Computed values

DFT-r2SCAN run on monoclinic Al3 Mg1 P5 Si1 in P21 finished: bulk modulus B = 86 GPa
DFT-r2SCAN run on rhombohedral Ba-Sr-Ag-Sn compound BaSr2Ag2Sn2 in R-3m finished: bulk modulus B = 32 GPa
DFT-r2SCAN run on tetragonal strontium magnesium palladium germanide Sr2MgPd3Ge4 in P-4m2 finished: bulk modulus B = 82 GPa
r²SCAN+U run on Mg4Fe3GaO4(BO3)4 in Pm finished: bulk modulus B = 158 GPa
DFT-r2SCAN run on tetragonal Y-Co-Cu compound Y3Co2Cu in P4/mmm finished: bulk modulus B = 74 GPa
DFT-r2SCAN run on BaMnAl6 in P4/mmm finished: bulk modulus B = 61 GPa
DFT-r2SCAN run on Nb2Pt9Zn in P4/mmm finished: bulk modulus B = 252 GPa
r²SCAN+rVV10 run on orthorhombic La-Sn-Bi compound La2SnBi5 in Cmmm finished: bulk modulus B = 58 GPa
DFT-PBEsol run on La4Pd5In in P4/mmm finished: bulk modulus B = 84 GPa
DFT-r2SCAN run on monoclinic Mg-Mn-Pd compound Mg2MnPd8 in C2/m finished: bulk modulus B = 144 GPa
r²SCAN+U run on orthorhombic nickel iron oxide NiFe10O16 in C2221 finished: bulk modulus B = 178 GPa
r²SCAN+rVV10 run on K5OCl in C2/c finished: bulk modulus B = 12 GPa
PET-MAD-S 1.6 (machine-learned potential) run on monoclinic Ag1 S1 Se1 Y1 in P21 finished: bulk modulus B = 62 GPa
DFT-r2SCAN run on SrSi23 in Pm-3n finished: bulk modulus B = 83 GPa
r²SCAN+rVV10 run on triclinic C32H26N2O2S4 in P-1 finished: bulk modulus B = 12 GPa
r²SCAN+U run on BaCu3Sn4O12 in Im-3 finished: bulk modulus B = 194 GPa
DFT-r2SCAN run on monoclinic O1 P2 Sc6 in P21/c finished: bulk modulus B = 95 GPa
SevenNet-l3i5 (machine-learned potential) run on tetragonal La4 P1 S2 Se1 in I-4m2 finished: bulk modulus B = 74 GPa
DFT-r2SCAN run on tetragonal strontium chromium arsenide SrCr2As2 in I4/mmm finished: bulk modulus B = 58 GPa
DFT-r2SCAN run on hexagonal lutetium aluminum oxide LuAlO3 in P63/mmc finished: bulk modulus B = 200 GPa
DFT-PBEsol run on hexagonal N1 P1 Ti2 in P63/mmc finished: bulk modulus B = 213 GPa
DFT-r2SCAN run on rhombohedral Rh-Al compound Rh3Al4 in R-3m finished: bulk modulus B = 173 GPa
DFT-PBEsol run on monoclinic S1 Sc1 Se1 Y1 in Pm finished: bulk modulus B = 95 GPa
PET-OMAD-S (machine-learned potential) run on cubic Ca-Ag-In compound CaAg2In in Fm-3m finished: bulk modulus B = 62 GPa
DFT-HSE06 run on ilmenite (FeTiO3) finished: bulk modulus B = 186 GPa [experiment: bulk modulus 170 GPa (ilmenite, 298 K)]
DFT-r2SCAN run on tetragonal calcium silver germanide CaAg2Ge2 in I4/mmm finished: bulk modulus B = 74 GPa
DFT-r2SCAN run on cubic Ba-Co-Zn compound BaCoZn3 in Pm-3m finished: bulk modulus B = 60 GPa
DFT-r2SCAN run on tetragonal Pd-Au compound PdAu3 in I4/mmm finished: bulk modulus B = 161 GPa
DFT-PBEsol run on Sc4C2SbAs in P-6m2 finished: bulk modulus B = 111 GPa
DFT-PBE run on Ni finished: bulk modulus B = 199 GPa [experiment: bulk modulus 177 GPa (polycrystal, 293 K, soft)]
SevenNet-l3i5 (machine-learned potential) run on trigonal Y-Pt-Pb-Ga compound Y2Pt4PbGa in P312 finished: bulk modulus B = 110 GPa
DFT-r2SCAN run on KCo2Se2 in I4/mmm, no spin finished: bulk modulus B = 56 GPa